Simulation summary

| Formula | Symmetry | Case | Method | Remark | Result |
|---|---|---|---|---|---|
| tetragonal Nb₅GaSb₂ | I4/mcm, #140 | antimony 3d core state, reference: antimony, in space group 166 | r²SCAN | - | binding energy EB (EF = 0) 528.16 eV; core-level shift (CLS) -0.04 eV; initial-state contribution to the core-level shift -0.30 eV; core-hole screening contribution to the binding energy shift 0.25 eV |
| rhombohedral Ca₄Ag₃In | R3̄m, #166 | - | r²SCAN | - | elastic constant C11 72.4 GPa; elastic constant C12 26.0 GPa; elastic constant C13 21.3 GPa; elastic constant C33 81.3 GPa; elastic constant C44 18.7 GPa; elastic constant C14 -4.3 GPa |
| tetragonal Zr₄Ir | I4/m, #87 | - | r²SCAN | - | spectral width of the indefinite-permittivity range 0.00 eV; mean imaginary dielectric constant ε₂ due to interband transitions at wavelengths of 800 to 2500 nm 45 |
| VS | P63/mmc | - | r²SCAN | - | in-plane (ab) electron effective mass 6.8 m_e; electron effective mass along c 0.63 m_e |
| hexagonal Sr₃Ca₃As₄P₂ | P6̄2m, #189 | T = 600 K | r2SCAN+rVV10 | - | κL along a in a single 100 nm grain 1.3 W/(m·K); κL along b in a single 100 nm grain 1.3 W/(m·K); intragrain lattice thermal conductivity along c for a grain size of 100 nm 1.4 W/(m·K) |
| CaV3O5 | P21/m | - | r2SCAN+U | - | hull distance 16 meV per atom; calculated density 4.77 g/cc |
| tetragonal HfP₂S₆ | P4₂/m, #84 | - | r²SCAN | - | electron occupation of the 5d subshell per hafnium atom 2.6; electron occupation of the 3p subshell per phosphorus atom 2.9; electron occupation of the 3p subshell per sulfur atom 4.5; sulfur 3p band centre (filled states only, valence band top at zero) -2.56 eV |
| hexagonal BaAcAg₄ | P6/mmm, #191 | - | r²SCAN | - | electron occupation of the 5p subshell per barium atom 6.0; centroid of the occupied Ba 5p PDOS (EF = 0) -14.28 eV; electron occupation of the 6d subshell per actinium atom 2.4; centroid of the occupied Ac 6d PDOS (EF = 0) -2.37 eV; electron occupation of the 5f subshell per actinium atom 0.4; centroid of the occupied Ac 5f PDOS (EF = 0) -2.54 eV |
| cubic CaPt₄Ag | F4̄3m, #216 | - | PET-MAD-S 1.6 (machine-learned potential) | - | lowest ω_opt(Γ) (< 0 if imaginary) 64.23 cm-1 |
| MgIrGa2 | P21/c | Mg migration by the interstitial mechanism, path: the easiest | r2SCAN on a learned potential's paths | - | diffusion barrier 0.50 eV |
| monoclinic C₁₀H₁₈BrNO₄S | P2₁, #4 | - | r2SCAN+rVV10 | - | bulk-to-shear modulus ratio 2.27; speed of longitudinal sound waves 4.02 km/s; shear sound velocity 2.12 km/s; mean sound speed 2.37 km/s; ΘD 341 K; theoretical minimum κL 1.1 W/(m·K) |
| hexagonal TiNbB₄ | P6/mmm, #191 | - | r²SCAN | - | Im ε_inter at ħω = 3 eV 13; Im ε_inter at ħω = 5 eV 9.3 |
| GdAuAl4Ge2 | R-3m | - | r²SCAN | - | Im ε_inter at ħω = 0.5 eV 21; Im ε_inter at ħω = 0.75 eV 14; Im ε_inter at ħω = 1 eV 9.3; Im ε_inter at ħω = 1.25 eV 13; Im ε_inter at ħω = 1.5 eV 15; Im ε_inter at ħω = 2 eV 19 |
| monoclinic CsSnFBr₂ | P2₁/m, #11 | - | r²SCAN | - | E_f -1.9 eV atom⁻¹ |
| orthorhombic Sm₃NbO₄S₃ | Pna2₁, #33 | - | HSE06 | 4f levels left out | calculated direct band gap 3.51 eV |
| Sc6FeSb2 | P-62m | (10-10) surface, ending in Sc over Sb | r²SCAN | - | WF 3.3 eV |
| Nb₂CAs MAX phase | - | - | PBE | - | isotropic shear modulus 121 GPa; isotropic Young's modulus 303 GPa; ν_iso 0.255; elastic tensor component C11 330 GPa; elastic tensor component C12 110 GPa; elastic tensor component C13 160 GPa |
| orthorhombic Ba₄SrPt | Cmcm, #63 | - | r²SCAN | elastically unstable | elastic constant C44 -5.9 GPa; elastic constant C55 7.7 GPa; elastic constant C66 10.4 GPa |
| tetragonal Cu₂InAlTe₄ | I4̄, #82 | - | HSE06+D3 | - | E_f -0.4 eV atom⁻¹ |
| C7H14O6 | C2 | - | HSE06 | - | calculated bandgap 6.6 eV |
| rhombohedral Ba₃AgSbO₆ | R3̄c, #167 | - | r²SCAN | - | hull distance 0.0 meV per atom; cohesive energy of the solid 4.88 eV atom⁻¹; calculated density 6.61 g/cc; energy of formation including the spin-orbit interaction -2.274 eV atom⁻¹ |
| trigonal BaSi₄O₉ | P321, #150 | neutral V_Si, 6g position, fractional coordinates 0.15, 0.66, 0.41, Si-rich chemical potential | r²SCAN | - | E_f 12.0 eV |
| tetragonal Ag₅(BF₄)F₄ | I4̄, #82 | - | r2SCAN shifted to the HSE06 gap | - | calculated absorption onset relative to the band gap 0.25 eV; direct-transition absorption onset at α = 10 × 10⁴ cm⁻¹ 5.04 eV; α_direct at λ = 589 nm 0.00 per μm; ideal PCE at 0.5 μm absorber thickness (direct transitions only) 7.6 % |
| DyPS4 | I41/acd | Ni on Dy's site, site 8a at 0 0.25 0.38 | HSE06 | 4f levels left out | (0/1-) level relative to the valence band maximum 0.79 eV; (0/1-) level's depth below the conduction band minimum 2.42 eV; (1-/2-) level relative to the valence band maximum 2.28 eV; (1-/2-) level's depth below the conduction band minimum 0.93 eV |